Cs1 Eu1 O8 S2 (space group P-3, no. 147); DFT (r2SCAN); absolute difference between majority- and minority-spin VBM energies 0.25 eV; CBM offset between the two spin channels 3.98 eV